DFT results

## orthorhombic ReGe2 [Pnma]
r2SCAN meta-GGA results
volume of the conventional unit cell: 184.7 Å³
number of atoms in the cell: 12

## monoclinic Sn5S7 [C2/m]
r²SCAN+rVV10 results
unit cell volume: 565.2 Å³
number of formula units Z: 2

## Rb6BaCa4Zr3O14 [C2]
r2SCAN meta-GGA results
unit cell volume (Z = 2): 907.2 Å³

## tetragonal Ba2CuZnO4 [P4/mmm]
r²SCAN+U results
volume of the unit cell: 140.2 Å³
number of atoms in the cell: 8